[PET-OMat-S (machine-learned potential)] As₂RbTlZn₂ (P3̄m1): unit cell volume (6 atoms) = 167.9 Å³, volume per atom = 27.98 Å³
[r²SCAN] AlHfNiRu (F4̄3m): cell volume V = 233.3 Å³, number of formula units Z = 4
[EAM (force field)] CuW₄ (I4/m): volume of the unit cell = 154.6 Å³, number of formula units Z = 2
[r²SCAN] Zr2Nb3Al (P63/mmc): volume of the unit cell (Z = 2) = 235.4 Å³, volume per atom = 19.62 Å³